Calculated properties

With HSE06, we obtain for the O vacancy (VO) in non-crystalline Nb₂₈.₅₇O₇₁.₄₃ (remark: this method failed its lab check; a learned potential made the glass; the carrier often lies away from the defect) a CTL standard deviation across sites, (+1/0), relative to E_VBM of 0.30 eV and a CTL standard deviation across sites, (+2/0), relative to E_VBM of 0.20 eV. With HSE06, we obtain for interstitial O (Oᵢ) in non-crystalline N₁₈.₁₈O₄₅.₄₅Si₃₆.₃₆ (remark: this method failed its lab check in oxides; a learned potential made the glass; HSE06 spreads holes too much in silica) a CTL standard deviation across sites, (+1/0), relative to E_VBM of 0.42 eV, a CTL standard deviation across sites, (0/-1), relative to E_VBM of 1.32 eV, a CTL standard deviation across sites, (-1/-2), relative to E_VBM of 0.36 eV and a CTL standard deviation across sites, (0/-2), relative to E_VBM of 0.79 eV. With HSE06, we obtain for a substitutional Ce impurity at the Si site (CeSi) in non-crystalline Na₂₂.₂₂O₅₅.₅₆Si₂₂.₂₂ (remark: this method failed its lab check; a learned potential made the glass; HSE06 spreads holes too much in silica) a CTL standard deviation across sites, (0/-1), relative to E_VBM of 0.65 eV.